When ZrTi2S5Se (P3m1) is calculated with r2SCAN+rVV10, the unit cell volume is 188.7 Å³, the number of formula units Z is 1 and the volume per atom is 20.97 Å³.
We ran SevenNet-0 (machine-learned potential) on TaSiC2 (P3m1) and found that its unit cell volume (12 atoms) is 146.1 Å³.
We ran PBEsol on BeK2Rb2AsP (R3m) and found that its unit cell volume (hexagonal axes, 21 atoms) is 721.5 Å³ and its volume per atom is 34.36 Å³.
When V2Ti4LaSr4NaN12 (P4mm) is calculated with PBEsol, the unit cell volume is 330.0 Å³ and the number of atoms in the cell is 24.
We ran OFR2 on Co3Ni (Pm-3m) and found that its unit cell volume (Z = 1) is 41.57 Å³ and its volume per atom is 10.39 Å³.
We ran PBEsol on Ga2La (P6/mmm) and found that its unit cell volume is 69.25 Å³, its number of formula units Z is 1 and its volume per atom is 23.08 Å³.
When La2YCu3O6 (C2/m) is calculated with PBEsol, the unit cell volume is 402.8 Å³ and the number of atoms in the cell is 24.
When MgCdZn2O4 (P1) is calculated with PBEsol+D3, the unit cell volume is 212.2 Å³, the number of atoms in the cell is 16 and the volume per atom is 13.26 Å³.
We ran r2SCAN on spinel Mg2GeO4 and found that its unit cell volume (Z = 8) is 561.1 Å³.
When ScZr3Ru4 (R-3m) is calculated with MACE-MPA-0 (machine-learned potential), the unit cell volume (hexagonal axes, Z = 3) is 416.2 Å³.
When BeB2Te4 (I-4) is calculated with r2SCAN+rVV10, the unit cell volume is 311.1 Å³ and the number of atoms in the cell is 14.
We ran r2SCAN+U+rVV10 on Fe7Si3O10(OH)8 (P1) and found that its unit cell volume (Z = 1) is 366.8 Å³.
When AlAuTe2 (I-42m) is calculated with r2SCAN+rVV10, the unit cell volume (16 atoms) is 497.0 Å³.
When PbZr4C2Se (P-6m2) is calculated with PET-OMat-S (machine-learned potential), the unit cell volume (Z = 1) is 141.8 Å³ and the volume per atom is 17.72 Å³.
When AlGa3P3Sb (Cm) is calculated with AM05, the unit cell volume is 362.4 Å³ and the number of atoms in the cell is 16.
When KLuO2 (P63/mmc) is calculated with r2SCAN, the unit cell volume (8 atoms) is 121.6 Å³ and the volume per atom is 15.20 Å³.
When Mo2Se3Te (P3m1) is calculated with rev-vdW-DF2, the unit cell volume (6 atoms) is 129.7 Å³ and the volume per atom is 21.62 Å³.
We ran r2SCAN+rVV10 on Au2Ba2SbAs (P-6m2) and found that its unit cell volume is 173.2 Å³, its number of formula units Z is 1 and its volume per atom is 28.87 Å³.
We ran BEEF-vdW on AlNi5As (P4/mmm) and found that its unit cell volume (Z = 1) is 86.95 Å³.
When orthorhombic tridymite (SiO2) (C2221) is calculated with Tersoff (force field), the unit cell volume is 377.0 Å³ and the number of formula units Z is 8.
When HfNbO4 (P4/mmm) is calculated with PET-OMat-S (machine-learned potential), the unit cell volume (6 atoms) is 64.75 Å³.
When SnSi3 (Fmm2) is calculated with PBE, the unit cell volume is 403.8 Å³, the number of atoms in the cell is 16 and the volume per atom is 25.24 Å³.
When Fe9O10 (P-1) is calculated with r2SCAN+U+rVV10, the unit cell volume (19 atoms) is 201.6 Å³.
When Ir2Mg2Ge3 (C2/m) is calculated with r2SCAN, the unit cell volume is 235.3 Å³, the number of atoms in the cell is 14 and the volume per atom is 16.81 Å³.
When MoTiZr (I4mm) is calculated with r2SCAN-L, the unit cell volume (6 atoms) is 110.9 Å³.
We ran PET-MAD-S 1.6 (machine-learned potential) on Ga4SbP3 (P-43m) and found that its unit cell volume (8 atoms) is 177.9 Å³.
We ran r2SCAN on ZnH4C4O4 (C2) and found that its unit cell volume (26 atoms) is 273.0 Å³.
We ran MACE-MPA-0 (machine-learned potential) on ZnCdO2 (P-4m2) and found that its unit cell volume is 58.08 Å³ and its number of atoms in the cell is 4.
When chalcopyrite CdSnAs2 (I-42d) is calculated with HSE06, the unit cell volume is 454.3 Å³ and the number of formula units Z is 4.
When SrHf5N7 (Cmcm) is calculated with r2SCAN, the unit cell volume is 667.7 Å³, the number of atoms in the cell is 52 and the volume per atom is 12.84 Å³.
We ran r2SCAN on Cu2Ag2Au3 (Cmmm) and found that its unit cell volume (14 atoms) is 224.1 Å³.
When Ga3InAs4 (Pm-3m) is calculated with MACE-MPA-0 (machine-learned potential), the unit cell volume is 162.2 Å³ and the number of formula units Z is 1.